DFT results

Task: estimate the r²SCAN result for Y3(BO3)S3 (P-1).
Answer: electrons per atom (filled shells, S 3p) 4.8 and band centre from the valence band top (filled shells, S 3p) -1.96 eV